First-principles data

VAgSi2 (P4/mmm) / rMS-RPBEl / unit cell volume 58.44 Å³ / number of atoms in the cell 4
GaCl3 (C2/m) / PET-OMATPES (a learned potential that was trained on r2SCAN), at its own relaxed structure and not DFT's / unit cell volume (16 atoms) 493.9 Å³